First-principles data

[r2SCAN+rVV10] Ba7At2Cl12 in #174: E_above_hull = 0.0 meV per atom, theoretical density = 4.58 g/cm³, SOC-corrected formation energy = -2.854 eV/atom
[DFT-HSE06] GaAs, diffusion of Ga-site Si via Ga vacancies, q = -2: 3D migration barrier = 2.57 eV, highest TS energy among impurity hops = 2.57 eV
[DFT-r2SCAN] ZrPt2Au in #139: ⟨V_Bader⟩(Zr) = 11.9 Å3, ⟨V_Bader⟩(Pt) = 18.8 Å3, ⟨V_Bader⟩(Au) = 18.0 Å3
[r2SCAN+rVV10 with HSE06 band edges] PbTe(100)/SrMg2N2(0001) interface: VBM of PbTe relative to SrMg2N2 = 0.506 eV, CBM of PbTe relative to SrMg2N2 = -2.05 eV
[DFT-PBEsol] CdSn3Se4(10-10) surface in #166, 4.8 Å film: conduction band minimum below the vacuum level = 4.06 eV
[DFT-r2SCAN] Ti7C3 in #166: theoretical density = 4.50 g/cm³, signed distance to the hull of all other phases (positive above) = 37 meV per atom, E_coh = 6.20 eV/atom, density of states at the Fermi level = 0.61 per eV per atom
[DFT-r2SCAN] Hf3PbO8 in #71, -3% biaxial strain in the (001) plane, other dimensions held: ΔE vs. the undeformed cell = 44.17 meV per atom, mean biaxial stress (tension positive) = -19.70 GPa
[r2SCAN+U] TiNb3O6 in #148: magnitude of the Nb quadrupole coupling constant = 52.4 MHz, highest nuclear quadrupole resonance frequency of niobium = 8.10 MHz
[DFT-r2SCAN] MnNi2InN in #123: minimum Mn–N interatomic distance = 1.92 angstrom, minimum Ni–N interatomic distance = 1.97 angstrom, minimum Ni–In interatomic distance = 2.75 angstrom
[MACE-MPA-0 (machine-learned potential)] Hf3ZrCN3 in Pm-3m: wavenumber of the lowest-lying optical phonon at the Brillouin zone centre (negative if imaginary) = 128.2 cm⁻¹
[r2SCAN+U] GaAlCr2O6 in #146: Ga RMS displacement per axis at 298 K = 0.057 angstrom, Al RMS displacement per axis at 298 K = 0.057 angstrom, Cr RMS displacement per axis at 298 K = 0.051 angstrom, O RMS displacement per axis at 298 K = 0.062 angstrom
[r2SCAN with HSE06 band edges] IrSbS in Pbca, Br on S's site (remark: further charges may be stable): charge-state transition level (+/0) referenced to the VBM = 1.97 eV, charge-state transition level (+/0) under the CBM = 0.12 eV
[r2SCAN+rVV10] Sc4As3 in I4/mmm: volume = 20.1 Å³/atom
[DFT-r2SCAN] CsLiZnO2 in #15: K0 = 59 GPa
[r2SCAN+rVV10] Tl3Mn2ZrSe6 in #12: density of states at the Fermi level with spin-orbit coupling = 0.30 per eV per atom
[DFT-r2SCAN] ScFe4In in #216: scandium electric field gradient (Vzz) = 0.00 ×10²¹ V/m², iron electric field gradient (Vzz) = -8.33 ×10²¹ V/m², ηQ(Fe) = 0.00, indium electric field gradient (Vzz) = 0.00 ×10²¹ V/m²
[DFT-r2SCAN] Sr2Pt9Al16 in #71: electron occupation of the 5d subshell per platinum atom = 9.1, occupied Pt 5d band center relative to the Fermi level = -4.34 eV, electron occupation of the 3p subshell per aluminum atom = 2.2, occupied Al 3p band center relative to the Fermi level = -4.01 eV
[r2SCAN+rVV10] PtGeSeS2 in #12, at 300 K: κL along a in a single 100 nm grain = 1.1 W/m-K, lattice thermal conductivity κL of an individual 100 nm crystallite along the b axis = 24 W/m-K, intragrain lattice thermal conductivity along c for a grain size of 100 nm = 0.91 W/m-K
[DFT-r2SCAN] Fe5Ge in #164: germanium electric field gradient (Vzz) = -0.18 ×10²¹ V/m², ηQ(Ge) = 0.00, magnitude of the Ge quadrupole coupling constant = 0.851 MHz, highest nuclear quadrupole resonance frequency of germanium = 0.142 MHz
[r2SCAN+rVV10] C18H18INOS in #2: ⟨V_Bader⟩(C) = 10.1 Å3, ⟨V_Bader⟩(H) = 6.3 Å3, ⟨V_Bader⟩(O) = 14.5 Å3, ⟨V_Bader⟩(N) = 10.8 Å3, ⟨V_Bader⟩(S) = 24.8 Å3, ⟨V_Bader⟩(I) = 55.8 Å3
[DFT-HSE06] FeCoNi3(100) surface in #107, 7.4 Å film (remark: doubtful: it includes the strain energy of another functional's geometry): specific surface energy = 1.81 J/m^2
[DFT-r2SCAN] LuGaTeO6 in P312: E_above_hull = 0.0 meV per atom, E_coh = 5.16 eV/atom, theoretical density = 7.27 g/cm³, SOC-corrected formation energy = -2.210 eV/atom
[r2SCAN+rVV10 shifted to the HSE06 gap] C5H5BBrF4N in #15: direct optical absorption onset E_onset at 1 μm⁻¹ = 4.92 eV, calculated onset–gap separation (E_onset − E_gap) = 0.13 eV, direct optical absorption onset E_onset at 10 μm⁻¹ = 5.03 eV, linear absorption coefficient (direct transitions, 589 nm) = 0.00 per μm, maximum theoretical PV efficiency for a 0.5-micrometer-thick absorber (direct absorption only) = 0.0 %
[DFT-r2SCAN] Pt2As in #194: 11 component of the elastic stiffness tensor in Voigt notation = 225 GPa, 12 component of the elastic stiffness tensor in Voigt notation = 163 GPa, 13 component of the elastic stiffness tensor in Voigt notation = 156 GPa, 33 component of the elastic stiffness tensor in Voigt notation = 305 GPa, 44 component of the elastic stiffness tensor in Voigt notation = 89.7 GPa